With PBEsol, harmonic, we obtain for chalcopyrite CdSiAs2 (I-42d) a maximum phonon frequency (PBEsol) of 400 cm^-1, a largest imaginary phonon frequency from PBEsol (shown as negative, 0 if none) of 0 cm^-1, a PBEsol frequency of the lowest zone-center optical mode (imaginary given as negative) of 45 cm^-1 and a constant-volume heat capacity at 298 K (PBEsol, harmonic approximation) of 90.8 J/(mol K).